Calculated properties

crystal, space group, case, functional, remark, result
HfTi2Ni3PdAs4, Pm, -, r2SCAN meta-GGA, -, elastic constant (C44) 67.3 GPa; elastic constant (C55) 54.8 GPa; elastic constant (C66) 78.2 GPa; elastic constant (C15) 2.7 GPa; elastic constant (C25) -0.3 GPa; elastic constant (C35) 5.3 GPa
B2TeS2, "P2/m, monoclinic", -, r2SCAN+rVV10, -, density 3.95 g/cm³; energy above competing phases 27 meV/atom; cohesive energy 4.62 eV/atom; states at Fermi level 0.10 per eV per atom
AuAlTe, C2/m, -, r2SCAN + spin-orbit coupling, "The undoped crystal's own electrons and holes change the coefficient by 10 μV/K or more up to 10²⁰ per cm³ at 300 K, up to 10²⁰ at 600 K and up to 10²⁰ at 900 K, and the second set's often at heavier doping and lower temperature too. Those values, of which some even have their sign reversed, hang on the overlap, and on giving electrons and holes the same relaxation time. r2SCAN can close a real gap. HSE06 gives these bands no gap", "undoped Seebeck coefficient (third, 300 K) -46 μV/K; undoped Seebeck coefficient (third, 600 K) -87 μV/K; undoped Seebeck coefficient (third, 900 K) -121 μV/K"
MnHf3Se8, R-3m, -, r2SCAN+rVV10, -, nearest neighbours (Mn–Se) 2.55 Å; nearest neighbours (Hf–Se) 2.65 Å
Cd5(BO3)3F, Cm, -, r2SCAN meta-GGA, -, shear modulus 30.7 GPa; Young's modulus 84.4 GPa; Poisson ratio 0.37; density 5.82 g/cm³; hydrostatic bulk modulus 110 GPa; universal anisotropy index 0.55
Co8Ge, "I4/mmm, tetragonal", -, r2SCAN meta-GGA, -, log moment slope with log volume 0.46; hydrostatic bulk modulus 187 GPa
Cu6TaNbSe8, "F-43m, cubic", T = 600 K, r2SCAN meta-GGA, -, frequency below which heat is carried (50%) 26 cm-1; frequency below which heat is carried (90%) 56 cm-1
RbTlZrBr6, "P-31c, trigonal", -, r2SCAN+rVV10, -, mean Bader charge (Rb) 0.86 e; mean Bader charge (Tl) 0.72 e; mean Bader charge (Zr) 2.28 e; mean Bader charge (Br) -0.65 e